Crystal & Space group & Theory & Result & expt. \\
\hline
bismuth palladium oxide (Bi$_{2}$PdO$_{4}$) & Pbca, #61 & r2SCAN & energy above hull 7 meV/atom; cohesive energy 3.95 eV/atom; density 9.22 g/cm³; formation energy with spin-orbit coupling -0.973 eV/atom & Bi2PdO4 (tetragonal, Bi2CuO4 type, P4/ncc): density 8.93 g/cm³ (X-ray density, X-ray diffraction) \\
Sc$_{2}$TeS & R3m, #160 & r2SCAN & density 4.91 g/cm³; energy above competing phases 41 meV/atom; cohesive energy 5.04 eV/atom; states at Fermi level 0.12 per eV per atom & - \\
ULi2Br6 & C2/m & r2SCAN+U shifted to the HSE06 gap & refractive index at long wavelengths 1.85; electronic permittivity 3.41; refractive index at 589 nm 1.90; birefringence at long wavelengths 0.052; birefringence at 589 nm 0.061; Abbe number 23 & - \\
thallium tantalum fluoride (TlTaF$_{8}$) & Amm2, #38 & DSH & computed smallest direct gap 6.810 eV; median energy of the optical transitions 15.48 eV & - \\